{"compound": "K₇Pt₄(CN)₁₆·6H₂O", "space_group": "P1̄", "method": "r2SCAN+rVV10", "elastic constant (C44) [GPa]": 12.8, "elastic constant (C55) [GPa]": 8.7, "elastic constant (C66) [GPa]": 11.6, "elastic constant (C14) [GPa]": -3.2, "elastic constant (C15) [GPa]": -4.4, "elastic constant (C16) [GPa]": -0.6}
{"compound": "Ba6Bi2SbAs", "space_group": "P21/c", "method": "r2SCAN+rVV10", "elastic constant (C46) [GPa]": -0.5}
{"compound": "ScZnInGa", "space_group": "Pmmm", "method": "r2SCAN", "elastic constant (C11) [GPa]": 152, "elastic constant (C12) [GPa]": 47.6, "elastic constant (C13) [GPa]": 45.2, "elastic constant (C22) [GPa]": 155, "elastic constant (C23) [GPa]": 46.3, "elastic constant (C33) [GPa]": 145}
{"compound": "LaAgZn", "space_group": "C2/m", "method": "r2SCAN", "elastic constant (C46) [GPa]": 5.3}
{"compound": "MgV₄O₈", "space_group": "Pm", "method": "r2SCAN+U and HSE06", "elastic constant (C46) [GPa]": -4.3}
{"compound": "ZnIn₈", "space_group": "I4/mmm", "method": "r2SCAN", "elastic constant (C11) [GPa]": 54.2, "elastic constant (C12) [GPa]": 40.9, "elastic constant (C13) [GPa]": 38.6, "elastic constant (C33) [GPa]": 55.5, "elastic constant (C44) [GPa]": 6.7, "elastic constant (C66) [GPa]": 3.9}
{"compound": "Na₄MgSi₂Se₆", "space_group": "C2", "method": "r2SCAN", "elastic constant (C11) [GPa]": 67.4, "elastic constant (C12) [GPa]": 15.9, "elastic constant (C13) [GPa]": 17.6, "elastic constant (C22) [GPa]": 66.1, "elastic constant (C23) [GPa]": 14.6, "elastic constant (C33) [GPa]": 54.5}
{"compound": "BaLa₂O₄", "space_group": "Pnma", "method": "r2SCAN", "elastic constant (C11) [GPa]": 107, "elastic constant (C12) [GPa]": 67.7, "elastic constant (C13) [GPa]": 43.2, "elastic constant (C22) [GPa]": 207, "elastic constant (C23) [GPa]": 79.9, "elastic constant (C33) [GPa]": 149}
{"compound": "LiAg", "space_group": "I4₁/amd", "method": "r2SCAN", "remark": "elastically unstable", "elastic constant (C11) [GPa]": 82.9, "elastic constant (C12) [GPa]": 22.0, "elastic constant (C13) [GPa]": 48.1, "elastic constant (C33) [GPa]": 52.7, "elastic constant (C44) [GPa]": 26.2, "elastic constant (C66) [GPa]": -3.4}
{"compound": "C6H13Cl2NO", "space_group": "P-1", "method": "r2SCAN+rVV10", "elastic constant (C44) [GPa]": 5.7, "elastic constant (C55) [GPa]": 3.8, "elastic constant (C66) [GPa]": 6.8, "elastic constant (C14) [GPa]": -1.3, "elastic constant (C15) [GPa]": -0.5, "elastic constant (C16) [GPa]": -1.4}
{"compound": "ScRuAl₃", "space_group": "Pm3̄m", "method": "r2SCAN", "elastic constant (C11) [GPa]": 194, "elastic constant (C12) [GPa]": 98.8, "elastic constant (C44) [GPa]": 114}
{"compound": "Zr₂B", "space_group": "C2/m", "method": "r2SCAN", "elastic constant (C44) [GPa]": 96.5, "elastic constant (C55) [GPa]": 62.0, "elastic constant (C66) [GPa]": 60.2, "elastic constant (C15) [GPa]": 12.2, "elastic constant (C25) [GPa]": 5.3, "elastic constant (C35) [GPa]": -3.2}
{"compound": "Sr₃Zn₂As₄", "space_group": "C2/m", "method": "r2SCAN+rVV10", "elastic constant (C44) [GPa]": 40.8, "elastic constant (C55) [GPa]": 35.8, "elastic constant (C66) [GPa]": 29.3, "elastic constant (C15) [GPa]": 3.8, "elastic constant (C25) [GPa]": -0.9, "elastic constant (C35) [GPa]": 6.8}
{"compound": "Zr₄C₂BiAs", "space_group": "P6̄m2", "method": "r2SCAN", "elastic constant (C11) [GPa]": 233, "elastic constant (C12) [GPa]": 99.9, "elastic constant (C13) [GPa]": 93.7, "elastic constant (C33) [GPa]": 240, "elastic constant (C44) [GPa]": 91.4}
{"compound": "Co₂RuAl₃", "space_group": "P4/mmm", "method": "r2SCAN", "elastic constant (C11) [GPa]": 315, "elastic constant (C12) [GPa]": 100, "elastic constant (C13) [GPa]": 120, "elastic constant (C33) [GPa]": 350, "elastic constant (C44) [GPa]": 142, "elastic constant (C66) [GPa]": 149}
{"compound": "La₃AuO₆", "space_group": "P2/m", "method": "r2SCAN", "elastic constant (C46) [GPa]": -7.3}
{"compound": "ZnSn₂F₆", "space_group": "P2₁/c", "method": "r2SCAN", "elastic constant (C44) [GPa]": 11.2, "elastic constant (C55) [GPa]": 8.0, "elastic constant (C66) [GPa]": 7.2, "elastic constant (C15) [GPa]": 2.9, "elastic constant (C25) [GPa]": 0.2, "elastic constant (C35) [GPa]": 4.3}
{"compound": "La4PdPt3", "space_group": "Pmm2", "method": "r2SCAN", "elastic constant (C11) [GPa]": 114, "elastic constant (C12) [GPa]": 70.7, "elastic constant (C13) [GPa]": 64.6, "elastic constant (C22) [GPa]": 109, "elastic constant (C23) [GPa]": 80.8, "elastic constant (C33) [GPa]": 104}
{"compound": "In3AlSb4", "space_group": "I-42m", "method": "r2SCAN+rVV10 and r2SCAN", "elastic constant (C11) [GPa]": 71.0, "elastic constant (C12) [GPa]": 38.0, "elastic constant (C13) [GPa]": 38.1, "elastic constant (C33) [GPa]": 70.8, "elastic constant (C44) [GPa]": 32.3, "elastic constant (C66) [GPa]": 32.3}
{"compound": "Ni₂FeTaO₆", "space_group": "R3", "method": "r2SCAN+U", "elastic constant (C11) [GPa]": 325, "elastic constant (C12) [GPa]": 149, "elastic constant (C13) [GPa]": 139, "elastic constant (C33) [GPa]": 296, "elastic constant (C44) [GPa]": 79.2, "elastic constant (C14) [GPa]": 5.7}
{"compound": "C₇H₁₁NO₄S", "space_group": "P1̄", "method": "r2SCAN+rVV10", "elastic constant (C45) [GPa]": -2.7, "elastic constant (C46) [GPa]": 1.8, "elastic constant (C56) [GPa]": -1.3}
{"compound": "Y3RuIn3Sn2", "space_group": "P-62m", "method": "r2SCAN", "elastic constant (C11) [GPa]": 125, "elastic constant (C12) [GPa]": 47.7, "elastic constant (C13) [GPa]": 50.4, "elastic constant (C33) [GPa]": 131, "elastic constant (C44) [GPa]": 57.4}
{"compound": "Pd15P2", "space_group": "R-3", "method": "r2SCAN", "elastic constant (C11) [GPa]": 204, "elastic constant (C12) [GPa]": 146, "elastic constant (C13) [GPa]": 138, "elastic constant (C33) [GPa]": 210, "elastic constant (C44) [GPa]": 43.1, "elastic constant (C14) [GPa]": 19.9}
{"compound": "Ba₃Mo₂O₈", "space_group": "C2", "method": "r2SCAN+U and HSE06", "elastic constant (C46) [GPa]": -11.7}
{"compound": "AuGe₂S₂", "space_group": "C2/m", "method": "r2SCAN+rVV10", "remark": "elastically unstable", "elastic constant (C46) [GPa]": 2.9}
{"compound": "Fe₅Nb(PO₄)₆", "space_group": "P1", "method": "r2SCAN+U", "elastic constant (C11) [GPa]": 202, "elastic constant (C12) [GPa]": 99.5, "elastic constant (C13) [GPa]": 104, "elastic constant (C22) [GPa]": 206, "elastic constant (C23) [GPa]": 106, "elastic constant (C33) [GPa]": 215}
{"compound": "Mg₂Cu₉In", "space_group": "R3̄m", "method": "r2SCAN", "elastic constant (C11) [GPa]": 162, "elastic constant (C12) [GPa]": 97.4, "elastic constant (C13) [GPa]": 82.1, "elastic constant (C33) [GPa]": 178, "elastic constant (C44) [GPa]": 26.2, "elastic constant (C14) [GPa]": 8.6}
{"compound": "BaLa₄Ti₄O₁₅", "space_group": "P3c1", "method": "r2SCAN", "elastic constant (C11) [GPa]": 293, "elastic constant (C12) [GPa]": 117, "elastic constant (C13) [GPa]": 88.3, "elastic constant (C33) [GPa]": 215, "elastic constant (C44) [GPa]": 66.9, "elastic constant (C14) [GPa]": -20.7}
{"compound": "Sr₄Cu₂O₇", "space_group": "P2₁/c", "method": "r2SCAN", "elastic constant (C11) [GPa]": 219, "elastic constant (C12) [GPa]": 67.6, "elastic constant (C13) [GPa]": 73.1, "elastic constant (C22) [GPa]": 155, "elastic constant (C23) [GPa]": 69.0, "elastic constant (C33) [GPa]": 173}
{"compound": "CaLa3Se4", "space_group": "Cmmm", "method": "r2SCAN+rVV10", "elastic constant (C11) [GPa]": 118, "elastic constant (C12) [GPa]": 18.8, "elastic constant (C13) [GPa]": 73.3, "elastic constant (C22) [GPa]": 173, "elastic constant (C23) [GPa]": 17.9, "elastic constant (C33) [GPa]": 117}
{"compound": "Cu₂PO₄", "space_group": "P1̄", "method": "r2SCAN", "elastic constant (C45) [GPa]": -7.5, "elastic constant (C46) [GPa]": 1.4, "elastic constant (C56) [GPa]": 0.3}
{"compound": "Sb2As", "space_group": "C2/m", "method": "r2SCAN+rVV10", "elastic constant (C11) [GPa]": 108, "elastic constant (C12) [GPa]": 70.8, "elastic constant (C13) [GPa]": -4.9, "elastic constant (C22) [GPa]": 104, "elastic constant (C23) [GPa]": -2.8, "elastic constant (C33) [GPa]": 89.0}